Simulation summary

trigonal Mg6Ir2Au in #164
functional: SCAN+rVV10
cell volume: 147.8 Å³
number of atoms in the cell: 9
volume per atom: 16.42 Å³